First-principles data

CeAuGeH [P4/nmm] was studied in r²SCAN, where its nearest neighbours (Ce–H) equals 2.44 Å and its nearest neighbours (Au–Ge) equals 2.67 Å.
Within r2SCAN+D3(BJ), Al substituting for Sn in Cu2CdSnS3Se [Cm] (1 in 4) is found to have a substitution energy of -1.6 eV.
Within r2SCAN+rVV10, C11H9N5O8 [No. 9] is found to have a nearest neighbours (H–O) of 0.98 Å, a nearest neighbours (H–N) of 1.01 Å, a nearest neighbours (C–H) of 1.08 Å, a nearest neighbours (O–N) of 1.23 Å, a nearest neighbours (C–O) of 1.24 Å and a nearest neighbours (C–N) of 1.34 Å.
Mobile electrons in ordered ZnSiSb0.5As1.5 [No. 5] was studied in HSE06 + spin-orbit coupling, where its Seebeck coefficient at 300 K (doping 1e+18 per cm³) equals -275 μV/K, its Seebeck coefficient at 300 K (doping 1e+19 per cm³) equals -123 μV/K, its Seebeck coefficient at 300 K (doping 1e+20 per cm³) equals -90 μV/K and its Seebeck coefficient at 300 K (doping 1e+21 per cm³) equals -42 μV/K.
Within HSE, ordered InSb0.75As0.25 [No. 215] is found to have a calculated band gap of 0.2 eV.
Within r²SCAN, ZnAu6Cr [No. 123] is found to have a calculated band gap of 0.0 eV.
A Zn vacancy in ZnSr2N2 [No. 139] was studied in HSE (remark: further charges may be stable), where its transition level above valence band (+3/+2) equals 0.27 eV, its transition level below conduction band (+3/+2) equals 1.41 eV, its transition level above valence band (+2/+1) equals 0.91 eV and its transition level below conduction band (+2/+1) equals 0.77 eV.
An O dopant on a F site in SrSbS2F [No. 2] (site multiplicity 2, Wyckoff letter i, coordinates 0.5, 0.25, 1.0) was studied in HSE, where its transition level above valence band (+2/+1) equals 0.16 eV and its transition level below conduction band (+2/+1) equals 1.90 eV.